Computed values

Ag$_{3}$Cu$_{2}$PuO$_{6}$ (space group C2/m, monoclinic); r²SCAN; volume of the conventional unit cell (Z = 2): 329.0 Å³
Mg2BeHg3Se3Te3 (space group Cm); PET-MAD-S 1.6 (machine-learned potential); unit cell volume: 700.2 Å³; number of atoms in the cell: 24
TaMoS$_{4}$ (space group Cm, monoclinic); DFT-LDA; unit cell volume: 205.4 Å³; number of atoms in the cell: 12
nadorite (PbSbO$_{2}$Cl); r2SCAN+rVV10; unit cell volume: 371.0 Å³; number of formula units Z: 4